Compound	Space group	Functional	n_max − n_min	Index of refraction	experiment
AgTeO3	P2_1/m	r2SCAN, of the electrons alone, at long wavelengths	0.134	2.242	-
beta-Si3N4	P63/m	HSE06, of the electrons alone, at long wavelengths	0.023	1.983	refractive index = 2.05 (β, at 589 nm, least principal value, depends strongly on additives or impurities)
CaGa4O7	C2/c	r2SCAN0, of the electrons alone, at long wavelengths	0.036	1.697	-